DFT results

Ge4Ir6As4S9 in Cmc2_1, orthorhombic
functional: r2SCAN
electronic permittivity behind the polarons: 12.55
static permittivity behind the polarons: 16.3
mean energy of the longitudinal polar phonons: 34 meV

half-Heusler lithium zinc phosphide
functional: r2SCAN
electronic permittivity behind the polarons: 8.77
static permittivity behind the polarons: 14.2

BiPtNbO5 in Pm, monoclinic
functional: perturbation theory for the dielectric response (r2SCAN)
electronic permittivity behind the polarons: 6.83

Tl2GeF6 in Fm-3m
functional: perturbation theory for the dielectric response (r2SCAN)
electronic permittivity behind the polarons: 2.69

Li2Cd2AsI3 in P-4m2, tetragonal
functional: perturbation theory for the dielectric response (r2SCAN)
electronic permittivity behind the polarons: 4.81